First-principles data

At the r²SCAN+rVV10 level, orthorhombic Eu2 I2 O1 (Ibam) shows an electrons per atom (filled shells, Eu 5d) of 1.0, a band centre from the Fermi level (filled shells, Eu 5d) of -4.92 eV, an electrons per atom (filled shells, Eu 4f) of 6.9, a band centre from the Fermi level (filled shells, Eu 4f) of -0.29 eV, an electrons per atom (filled shells, O 2p) of 4.8 and a band centre from the Fermi level (filled shells, O 2p) of -4.54 eV.
At the r²SCAN level, cubic Hf1 O6 Ra2 Sn1 (Fm3̄m) shows an electrons per atom (filled shells, Hf 5d) of 1.8, a band centre from the valence band top (filled shells, Hf 5d) of -2.62 eV, an electrons per atom (filled shells, Sn 5s) of 0.6, a band centre from the valence band top (filled shells, Sn 5s) of -6.19 eV, an electrons per atom (filled shells, Sn 5p) of 1.0 and a band centre from the valence band top (filled shells, Sn 5p) of -3.61 eV.
According to r²SCAN, ScPdAs (P21/m) has an electrons per atom (filled shells, Sc 3d) of 1.9, a band centre from the Fermi level (filled shells, Sc 3d) of -2.76 eV, an electrons per atom (filled shells, Pd 4d) of 9.2, a band centre from the Fermi level (filled shells, Pd 4d) of -3.68 eV, an electrons per atom (filled shells, As 4s) of 1.6 and a band centre from the Fermi level (filled shells, As 4s) of -12.20 eV.
At the r²SCAN level, Y2Sc2Sn2O (I4/mmm) shows an electrons per atom (filled shells, Sn 5p) of 3.3, a band centre from the Fermi level (filled shells, Sn 5p) of -2.47 eV, an electrons per atom (filled shells, O 2p) of 5.0 and a band centre from the Fermi level (filled shells, O 2p) of -6.38 eV.
According to r²SCAN+U, tetragonal Ni1 O6 Pt1 Ta1 (P4₂nm) has an electrons per atom (filled shells, O 2p) of 4.9 and a band centre from the Fermi level (filled shells, O 2p) of -3.48 eV.
At the r²SCAN level, rhombohedral Au1 Pd2 Pt1 (R3m) shows an electrons per atom (filled shells, Pd 4d) of 9.3, a band centre from the Fermi level (filled shells, Pd 4d) of -2.33 eV, an electrons per atom (filled shells, Pt 5d) of 8.9, a band centre from the Fermi level (filled shells, Pt 5d) of -3.04 eV, an electrons per atom (filled shells, Au 5d) of 9.7 and a band centre from the Fermi level (filled shells, Au 5d) of -4.15 eV.
According to r²SCAN, Dy3Rh4Ge13 (Pm-3n) has an electrons per atom (filled shells, Ge 4p) of 2.6 and a band centre from the Fermi level (filled shells, Ge 4p) of -3.58 eV.
According to r²SCAN, tetragonal La1 Rh1 Sc2 (P4/mmm) has an electrons per atom (filled shells, La 5d) of 2.7, a band centre from the Fermi level (filled shells, La 5d) of -1.01 eV, an electrons per atom (filled shells, La 4f) of 0.1, a band centre from the Fermi level (filled shells, La 4f) of -0.55 eV, an electrons per atom (filled shells, Sc 3d) of 1.7 and a band centre from the Fermi level (filled shells, Sc 3d) of -1.86 eV.
According to r²SCAN, triclinic As2 Ba2 Co2 N1 (P1̄) has an electrons per atom (filled shells, As 4p) of 4.2, a band centre from the Fermi level (filled shells, As 4p) of -2.95 eV, an electrons per atom (filled shells, N 2p) of 4.3 and a band centre from the Fermi level (filled shells, N 2p) of -4.25 eV.
At the r²SCAN level, Sr2CaF7 (C2/m) shows an electrons per atom (filled shells, F 2p) of 5.7 and a band centre from the valence band top (filled shells, F 2p) of -1.33 eV.
According to r²SCAN, tetragonal Mg1 N1 Ti1 Y2 (P4/mmm) has an electrons per atom (filled shells, Y 4d) of 2.2, a band centre from the Fermi level (filled shells, Y 4d) of -1.51 eV, an electrons per atom (filled shells, Ti 3d) of 2.7, a band centre from the Fermi level (filled shells, Ti 3d) of -1.50 eV, an electrons per atom (filled shells, N 2p) of 4.2 and a band centre from the Fermi level (filled shells, N 2p) of -4.05 eV.
According to r²SCAN+rVV10, triclinic C₈H₁₄Cl₂N₁₀ (P1̄) has an electrons per atom (filled shells, Cl 3p) of 5.7 and a band centre from the valence band top (filled shells, Cl 3p) of -1.17 eV.
According to r²SCAN, monoclinic La1 Mn1 Si2 (P2₁/m) has an electrons per atom (filled shells, La 5d) of 2.3, a band centre from the Fermi level (filled shells, La 5d) of -2.62 eV, an electrons per atom (filled shells, La 4f) of 0.2, a band centre from the Fermi level (filled shells, La 4f) of -1.84 eV, an electrons per atom (filled shells, Mn 3d) of 5.7 and a band centre from the Fermi level (filled shells, Mn 3d) of -2.66 eV.
At the r²SCAN level, RhPtGe2 (Pmn21) shows an electrons per atom (filled shells, Ge 4p) of 2.6 and a band centre from the Fermi level (filled shells, Ge 4p) of -4.23 eV.
At the r²SCAN level, orthorhombic Ga3 Ir4 Ti1 (Pmma) shows an electrons per atom (filled shells, Ti 3d) of 2.8, a band centre from the Fermi level (filled shells, Ti 3d) of -3.30 eV, an electrons per atom (filled shells, Ir 5d) of 8.1, a band centre from the Fermi level (filled shells, Ir 5d) of -3.52 eV, an electrons per atom (filled shells, Ga 4s) of 1.0 and a band centre from the Fermi level (filled shells, Ga 4s) of -8.46 eV.
According to r²SCAN+U, olivine FePO4 (Pnma) has an electrons per atom (filled shells, Fe 3d) of 5.6, a band centre from the valence band top (filled shells, Fe 3d) of -5.69 eV, an electrons per atom (filled shells, P 3p) of 1.0, a band centre from the valence band top (filled shells, P 3p) of -5.07 eV, an electrons per atom (filled shells, O 2p) of 5.1 and a band centre from the valence band top (filled shells, O 2p) of -2.93 eV.